At the r2SCAN+rVV10 level, InRbGe2Br8 (space group P-1) shows a unit cell volume (12 atoms) of 402.0 Å³.
At the vdW-DF-cx level, Ni (nickel) (space group R-3m) shows a unit cell volume (hexagonal axes) of 94.31 Å³, a number of atoms in the cell of 9 and a volume per atom of 10.48 Å³.
According to PET-MAD-S 1.6 (machine-learned potential), PbMg2Se2Te (space group Cmc21) (remark: doubtful: it relaxed to a cell whose proportions differ from the given one's by over 8%) has a unit cell volume of 756.9 Å³ and a number of atoms in the cell of 24.
According to HSE06, HgCa2Si (space group Fm-3m) has a unit cell volume of 405.3 Å³, a number of formula units Z of 4 and a volume per atom of 25.33 Å³.
At the RPBE level, Al3In2P2As3 (space group R3m) shows a unit cell volume (hexagonal axes) of 765.9 Å³ and a number of formula units Z of 3.
At the r2SCAN level, Bi3In3ZrTe8 (space group R-3m) shows a unit cell volume (hexagonal axes, Z = 3) of 1569 Å³.
According to HSE06, TlScGeBr6 (space group P312) has a unit cell volume of 320.8 Å³ and a number of formula units Z of 1.
At the r2SCAN level, Nb2PbBaO6 (space group P4/mmm) shows a unit cell volume of 135.7 Å³ and a number of atoms in the cell of 10.
According to r2SCAN, Sn3Al2Mn2Si2 (space group Immm) has a unit cell volume (18 atoms) of 308.5 Å³.
At the PBEsol level, KO3Cl phase II shows a unit cell volume (hexagonal axes) of 243.0 Å³ and a number of atoms in the cell of 15.
According to PBEsol, Sn4AuCuZrHf (space group Pmm2) has a unit cell volume of 160.9 Å³, a number of formula units Z of 1 and a volume per atom of 20.11 Å³.
At the r2SCAN level, AlNiPdTi (space group P-6m2) shows a unit cell volume (8 atoms) of 115.7 Å³ and a volume per atom of 14.46 Å³.
According to r2SCAN+D3(BJ), AuSr2As (space group R3m) has a unit cell volume (hexagonal axes) of 390.0 Å³, a number of formula units Z of 3 and a volume per atom of 32.50 Å³.
According to rVV10, PdFe3C (space group Pm-3m) has a unit cell volume (5 atoms) of 57.44 Å³.
According to r2SCAN+SOC, AlGeP (space group P3m1) has a unit cell volume of 128.3 Å³ and a number of atoms in the cell of 6.
According to PBEsol, Ga2Nb4BC (space group P-31m) has a unit cell volume (Z = 3) of 347.0 Å³ and a volume per atom of 14.46 Å³.
At the SevenNet-l3i5+D3(BJ) (machine-learned potential) level, In2Si2TeS5 (space group Cm) shows a unit cell volume of 459.7 Å³ and a number of atoms in the cell of 20.
At the PBEsol level, Al3Cd2ZnV (space group C2/m) shows a unit cell volume (14 atoms) of 245.6 Å³.
At the r2SCAN level, CoFe2Hf6N6 (space group Fmmm) shows a unit cell volume (Z = 4) of 697.3 Å³ and a volume per atom of 11.62 Å³.
At the r2SCAN+rVV10 level, Bi4Sr2Sb (space group Fmmm) shows a unit cell volume (Z = 4) of 949.8 Å³.
At the PBEsol level, Ni6FeV (space group Cmmm) shows a unit cell volume (Z = 4) of 342.6 Å³.
According to r2SCAN, Ni3ZrH4 (space group Pmn21) has a unit cell volume (16 atoms) of 128.3 Å³.
According to optB88-vdW, Al2SeS (space group R3m) has a unit cell volume (hexagonal axes) of 288.9 Å³ and a number of atoms in the cell of 12.
According to PET-OMAD-S (machine-learned potential), TaTiGeSi3 (space group C2) has a unit cell volume of 173.8 Å³ and a number of formula units Z of 2.
According to PBE+D3(BJ), SnTiSe4 (space group P21/m) has a unit cell volume (Z = 2) of 280.5 Å³ and a volume per atom of 23.37 Å³.
According to HSE06, AuInSe2 (space group Fdd2) has a unit cell volume of 911.7 Å³, a number of formula units Z of 8 and a volume per atom of 28.49 Å³.
At the r2SCAN level, AlNb2SiGe (space group Imm2) shows a unit cell volume of 158.8 Å³, a number of atoms in the cell of 10 and a volume per atom of 15.88 Å³.
At the r2SCAN level, NiLi2Ge (space group P63/mmc) shows a unit cell volume (8 atoms) of 117.8 Å³.
According to PET-OMat-S (machine-learned potential), In3Ni2Sr (space group P6/mmm) has a unit cell volume of 129.9 Å³ and a number of atoms in the cell of 6.
At the MACE-MPA-0 (machine-learned potential) level, Bi2In2Ni3 (space group C2/m) shows a unit cell volume of 277.7 Å³ and a number of atoms in the cell of 14.
According to PBEsol, Pt2GeSn (space group Fdd2) has a unit cell volume of 1175 Å³, a number of atoms in the cell of 64 and a volume per atom of 18.36 Å³.
At the r2SCAN level, Cu2BSe3 (space group Cmc21) shows a unit cell volume (24 atoms) of 434.0 Å³.